Calculated properties

We ran r2SCAN+U on Cr8WMo7F48 (space group R-3) and found that its volume of the unit cell (hexagonal axes) is 2471 Å³ and its number of atoms in the cell is 192.
We ran r2SCAN+rVV10 on monoclinic LaSb3Te6 (space group P2_1/m, no. 11) and found that its volume of the unit cell (Z = 2) is 691.4 Å³.
We ran r2SCAN+rVV10 on rhombohedral germanium selenide (GeSe) (space group R-3m, no. 166) and found that its volume of the unit cell (hexagonal axes, Z = 6) is 284.8 Å³.
We ran PET-OMat-S (machine-learned potential) on cubic cadmium indium sulfide (CdIn2S4) (space group Fd-3m, no. 227) and found that its volume of the unit cell is 1339 Å³ and its number of formula units Z is 8.
When Tl3Mn2CrTe6 (space group C2/m) is calculated with r2SCAN+rVV10, the volume of the unit cell (24 atoms) is 676.6 Å³.
We ran r2SCAN on tetragonal BaMgZnGa2 (space group I-4m2, no. 119) and found that its volume of the unit cell (Z = 2) is 236.9 Å³ and its volume per atom is 23.69 Å³.
When LiInS2 (space group R-3m) is calculated with MACE-MPA-0+D3(BJ) (machine-learned potential), the volume of the unit cell (hexagonal axes, Z = 3) is 217.2 Å³.
When trigonal RbZnScBr6 (space group P312, no. 149) is calculated with PBEsol, the volume of the unit cell (9 atoms) is 303.7 Å³ and the volume per atom is 33.75 Å³.
We ran PET-OMat-S (machine-learned potential) on TiNbGaC (space group P-6m2) and found that its volume of the unit cell (Z = 2) is 114.0 Å³.
We ran CHGNet 0.3.0 (machine-learned potential) on rhombohedral AgSbHf2O6 (space group R3, no. 146) and found that its volume of the unit cell (hexagonal axes) is 457.1 Å³ and its number of formula units Z is 3.
When orthorhombic lithium metatitanate (Li2TiO3) (space group Cmmm, no. 65) is calculated with TM, the volume of the unit cell is 111.0 Å³ and the number of atoms in the cell is 12.
When bcc gold is calculated with PET-OMat-S (machine-learned potential), the volume of the unit cell is 36.01 Å³ and the number of atoms in the cell is 2.
We ran r2SCAN+rVV10 on monoclinic Rb2Sr3Cl8 (space group C2/m, no. 12) and found that its volume of the unit cell (Z = 2) is 943.5 Å³ and its volume per atom is 36.29 Å³.
When orthorhombic TaO(AsO4) (space group Cmc2_1, no. 36) is calculated with r2SCAN, the volume of the unit cell is 436.5 Å³ and the number of atoms in the cell is 28.
When monoclinic potassium triborate (KB3O5) (space group P2_1/c, no. 14) is calculated with optB88-vdW, the volume of the unit cell (Z = 12) is 1295 Å³.
We ran r2SCAN on rock-salt yttrium phosphide and found that its volume of the unit cell (8 atoms) is 183.5 Å³.